First-principles data

r²SCAN run on orthorhombic perovskite AlO3Sc(021) slab finished: surface energy = 1.8 J/m2
GGA-PBEsol run on HfNi6Si4(01-12) slab (R-3m), no spin finished: surface energy = 2.0 J/m2
HSE run on Au4BaSr(11-20) slab (P6/mmm), 4.8 Å film (remark: doubtful: it includes the strain energy of another functional's geometry) finished: surface energy = 0.7 J/m2
r²SCAN run on Cd8Ge4Sr3(116) slab (I4/mmm), CdGe2 termination above Sr3Cd6 finished: surface energy = 0.7 J/m2
GGA-PBEsol run on CuPtSb(110) slab (Cmce), 9.8 Å film finished: surface energy = 1.2 J/m2
r²SCAN+rVV10 run on Nb2O7Sn2(100) slab (P1) (remark: may be polar) finished: surface energy = 0.6 J/m2
r²SCAN run on CuGaSSe(110) slab (I212121) finished: surface energy = 0.5 J/m2
r²SCAN run on C3NY8(0001) slab (R-3m) finished: surface energy = 0.8 J/m2